AgSnO5As in C2/c, monoclinic (temperature: 300 K) was studied in r2SCAN, where its median mean free path of heat-carrying phonons equals 5.8 nm, its median phonon group velocity (heat-carrying modes) equals 2.0 km/s and its median relaxation time τ of the heat carriers equals 3.4 ps. Within r2SCAN+rVV10, FeBiBa2S5 in Pnma, orthorhombic (temperature: 600 K) is found to have a median mean free path of heat-carrying phonons of 16 nm, a median phonon group velocity (heat-carrying modes) of 1.9 km/s and a median relaxation time τ of the heat carriers of 8.5 ps. Within r2SCAN, FeNiSe4 in P2_1/c, monoclinic (temperature: 600 K) is found to have a median mean free path of heat-carrying phonons of 14 nm, a median phonon group velocity (heat-carrying modes) of 2.6 km/s and a median relaxation time τ of the heat carriers of 5.6 ps. PdP3O9 in P-1 (at 600 K) was studied in r2SCAN, where its median mean free path of heat-carrying phonons equals 10 nm, its median phonon group velocity (heat-carrying modes) equals 2.8 km/s and its median relaxation time τ of the heat carriers equals 3.5 ps. Within r2SCAN, Hf2La2O5Se2 in I4/mmm, tetragonal (temperature: 300 K) is found to have a median mean free path of heat-carrying phonons of 43 nm, a median phonon group velocity (heat-carrying modes) of 2.4 km/s and a median relaxation time τ of the heat carriers of 16 ps. TiCaN2 in Pmmn, orthorhombic (temperature: 300 K) was studied in r2SCAN, where its median mean free path of heat-carrying phonons equals 8.7 nm, its median phonon group velocity (heat-carrying modes) equals 3.8 km/s and its median relaxation time τ of the heat carriers equals 2.8 ps. Within r2SCAN, Ti3ZrN4 in Pm-3m, cubic (temperature: 600 K) is found to have a median mean free path of heat-carrying phonons of 51 nm, a median phonon group velocity (heat-carrying modes) of 4.9 km/s and a median relaxation time τ of the heat carriers of 9.5 ps. Within r2SCAN+rVV10, Ba2MgBiAs in Cmc21 (at 600 K) is found to have a median mean free path of heat-carrying phonons of 14 nm, a median phonon group velocity (heat-carrying modes) of 1.5 km/s and a median relaxation time τ of the heat carriers of 8.0 ps.